PET-MAD-S 1.6 (machine-learned potential) predicts that tetragonal Hf1 N2 Zn1 [I-42d] (+2.4% biaxial strain in the (001) plane) has a volume of 13.5 Å³ per atom.